Formula, Space group, Method, Result
Hf2CSn, "R3m, no. 160", PBEsol, "unit-cell volume (hexagonal axes, Z = 3) 203.8 Å³"
potassium platinum telluride (K2PtTe2), "Immm, no. 71", MS-PBEl, cell volume V 342.0 Å³; number of formula units Z 2
intermetallic TaCoAl, "P-62m, no. 189", MACE-MPA-0 (machine-learned potential), volume of the conventional unit cell (Z = 3) 128.0 Å³; volume per atom 14.22 Å³
VMo2, I4/mmm, PBEsol, unit-cell volume 86.63 Å³; number of atoms in the cell 6; volume per atom 14.44 Å³
YAgS2O8, Amm2, LDA, volume of the conventional unit cell (24 atoms) 287.6 Å³; volume per atom 11.98 Å³
cadmium mercury sulfide (CdHgS2), "R3m, no. 160", Stillinger-Weber (force field), unit cell volume (hexagonal axes) 299.8 Å³; number of formula units Z 3; volume per atom 24.98 Å³
indium scandium nitride (InSc3N4), "Cmmm, no. 65", PBE, unit cell volume 190.0 Å³; number of formula units Z 2; volume per atom 11.88 Å³
Al5P2AsSb2, R3m, r2SCAN+SOC, volume of the conventional unit cell (hexagonal axes) 731.0 Å³; number of formula units Z 3; volume per atom 24.37 Å³
Gd2OSe2, "Pnma, no. 62", r2SCAN, unit-cell volume 454.2 Å³; number of formula units Z 4; volume per atom 22.71 Å³
C8H8N4S, P-1, r2SCAN+rVV10, conventional cell volume 399.0 Å³; number of atoms in the cell 42; volume per atom 9.500 Å³
lanthanum cobalt silicide (LaCoSi2), "Cmcm, no. 63", SevenNet-l3i5 (machine-learned potential), volume of the unit cell 287.0 Å³; number of formula units Z 4; volume per atom 17.94 Å³
B2 YbIn, -, PET-OMat-S (machine-learned potential), unit cell volume 51.27 Å³; number of formula units Z 1